Computed values

Zr<sub>3</sub>Fe contact to ZnO(0001); DFT (r2SCAN); areal energy density of the interface -5.27 J/m^2
Gd<sub>5</sub>Si<sub>3</sub> contact to GaN(0001); DFT (r2SCAN); areal energy density of the interface 0.17 J/m^2
Nb<sub>3</sub>Ga<sub>2</sub> contact to InGaAs<sub>2</sub>(001); DFT (r2SCAN); areal energy density of the interface 0.35 J/m^2
Ba on diamond(001); DFT (r2SCAN); areal energy density of the interface 3.62 J/m^2
TiCr2 on AlGaSb2(001); DFT (r2SCAN); areal energy density of the interface 0.43 J/m^2
ScCo contact to H-terminated diamond(100); DFT (r2SCAN); areal energy density of the interface 1.75 J/m^2
NiBi<sub>2</sub> contact to ZnO(0001); DFT (r2SCAN); areal energy density of the interface 1.15 J/m^2
TiSe on Si(110); DFT (r2SCAN); areal energy density of the interface 1.37 J/m^2
Hf3Rh5 on Ge(110); DFT (r2SCAN); areal energy density of the interface 0.30 J/m^2
Ni<sub>2</sub>Si contact to diamond(111); DFT (r2SCAN); areal energy density of the interface 3.46 J/m^2
V<sub>2</sub>C contact to InGaAs<sub>2</sub>(001); DFT (r2SCAN); areal energy density of the interface 1.18 J/m^2
Ni<sub>3</sub>Sn<sub>4</sub> contact to α-Ga<sub>2</sub>O<sub>3</sub>(0001); DFT (r2SCAN); areal energy density of the interface 1.38 J/m^2
HfSi<sub>2</sub> contact to AlGaN<sub>2</sub>(0001); DFT (r2SCAN); areal energy density of the interface 1.12 J/m^2
NbSn<sub>2</sub> contact to Ge(110); DFT (r2SCAN); areal energy density of the interface 0.89 J/m^2
Au<sub>3</sub>Cu contact to GaAs(100); DFT (r2SCAN); areal energy density of the interface 0.63 J/m^2
TiSi2 on 3C-SiC(110); DFT (r2SCAN); areal energy density of the interface 2.29 J/m^2